Computed values

TaVB₄ (#191), m/n superlattice, m = 2, n = 2 by GGA-PBEsol -> volume 8.4 Å³/atom
CaVNiAs₂ (#119) by r²SCAN -> volume 18.4 Å³/atom
SrBeUN₃ (#11) by r²SCAN -> volume 14.5 Å³/atom
La₂Pt₄GeP₃ (#115) by r²SCAN -> volume 18.3 Å³/atom
Ni3GaN (Pm-3m) by r²SCAN -> volume 10.5 Å³/atom
SrCa₂Pd₂ (#15) by r²SCAN -> volume 29.1 Å³/atom
WNi₃ (#123) by MACE-MPA-0 (machine-learned potential) -> volume 12.2 Å³/atom
CoNiRh₄ (#12) by r²SCAN -> volume 12.9 Å³/atom